Calculated properties

We ran r²SCAN+rVV10 on Bi5 Pd1 Sr8 in I-4, no. 82 and found that its energy above hull (E_hull) is 72 meV/atom, its E_coh is 3.33 eV/atom, its electronic density of states at the Fermi level N(E_F) is 0.63 per eV per atom, its Sommerfeld constant without mass enhancement is 20.9 mJ/(mol K²), its ρ_calc is 6.14 g/cm3 and its formation energy with SOC is -0.998 eV/atom.
When In2 La3 Mg1 in P4/mmm, no. 123 is calculated with r²SCAN, the energy above hull (E_hull) is 51 meV/atom, the E_coh is 3.52 eV/atom, the electronic density of states at the Fermi level N(E_F) is 0.74 per eV per atom, the Sommerfeld constant without mass enhancement is 10.38 mJ/(mol K²) and the ρ_calc is 5.92 g/cm3.
We ran r²SCAN on Hf4V3Mn5 in Amm2 and found that its energy above hull (E_hull) is 15 meV/atom, its E_coh is 4.81 eV/atom, its electronic density of states at the Fermi level N(E_F) is 0.55 per eV per atom, its Sommerfeld constant without mass enhancement is 15.6 mJ/(mol K²), its ρ_calc is 10.05 g/cm3 and its formation energy with SOC is -0.178 eV/atom.
We ran r²SCAN on Ag1 Au1 Si2 Yb1 in I-4m2, no. 119 and found that its energy above hull (E_hull) is 23 meV/atom, its E_coh is 4.00 eV/atom, its electronic density of states at the Fermi level N(E_F) is 0.42 per eV per atom, its Sommerfeld constant without mass enhancement is 4.95 mJ/(mol K²), its ρ_calc is 9.63 g/cm3 and its formation energy with SOC is -0.482 eV/atom.
When Cu2AuZnAl in P21/m is calculated with r²SCAN, the energy above hull (E_hull) is 89 meV/atom, the E_coh is 3.41 eV/atom, the electronic density of states at the Fermi level N(E_F) is 0.30 per eV per atom, the Sommerfeld constant without mass enhancement is 3.55 mJ/(mol K²), the ρ_calc is 9.21 g/cm3 and the formation energy with SOC is -0.168 eV/atom.
We ran r²SCAN on Ba1 La2 N4 V1 in Cmcm, no. 63 and found that its energy above hull (E_hull) is 86 meV/atom, its E_coh is 5.57 eV/atom, its electronic density of states at the Fermi level N(E_F) is 0.40 per eV per atom, its Sommerfeld constant without mass enhancement is 7.52 mJ/(mol K²) and its ρ_calc is 6.09 g/cm3.
We ran r²SCAN on Co1 Sc1 Ti1 in P-62m, no. 189 and found that its energy above hull (E_hull) is 107 meV/atom, its E_coh is 4.64 eV/atom, its electronic density of states at the Fermi level N(E_F) is 1.14 per eV per atom, its Sommerfeld constant without mass enhancement is 8.04 mJ/(mol K²) and its ρ_calc is 5.13 g/cm3.
We ran r²SCAN+rVV10 on Y8CTe3Se3 in R-3m and found that its energy above hull (E_hull) is 78 meV/atom, its E_coh is 5.38 eV/atom, its electronic density of states at the Fermi level N(E_F) is 0.51 per eV per atom, its Sommerfeld constant without mass enhancement is 17.8 mJ/(mol K²), its ρ_calc is 5.52 g/cm3 and its formation energy with SOC is -1.509 eV/atom.
When SrAu3Zn in I4mm is calculated with r²SCAN, the energy above hull (E_hull) is 56 meV/atom, the E_coh is 3.26 eV/atom, the electronic density of states at the Fermi level N(E_F) is 0.38 per eV per atom, the Sommerfeld constant without mass enhancement is 4.50 mJ/(mol K²), the ρ_calc is 11.17 g/cm3 and the formation energy with SOC is -0.543 eV/atom.
When Ag1 Sc1 Sn2 in P4/mmm, no. 123 is calculated with r²SCAN, the energy above hull (E_hull) is 55 meV/atom, the E_coh is 3.67 eV/atom, the electronic density of states at the Fermi level N(E_F) is 0.44 per eV per atom, the Sommerfeld constant without mass enhancement is 4.12 mJ/(mol K²), the ρ_calc is 7.50 g/cm3 and the formation energy with SOC is -0.319 eV/atom.
We ran r²SCAN on Ca1 Cd1 Pt1 in Pnma, no. 62 and found that its energy above hull (E_hull) is 0.0 meV/atom, its E_coh is 3.74 eV/atom, its electronic density of states at the Fermi level N(E_F) is 0.34 per eV per atom, its Sommerfeld constant without mass enhancement is 2.40 mJ/(mol K²), its ρ_calc is 8.72 g/cm3 and its formation energy with SOC is -0.756 eV/atom.
We ran r²SCAN+U+rVV10 on TlCdCo2Br8 in P-1 and found that its energy above hull (E_hull) is 121 meV/atom, its electronic density of states at the Fermi level N(E_F) is 0.24 per eV per atom, its Sommerfeld constant without mass enhancement is 6.8 mJ/(mol K²), its ρ_calc is 5.06 g/cm3 and its formation energy with SOC is -0.643 eV/atom.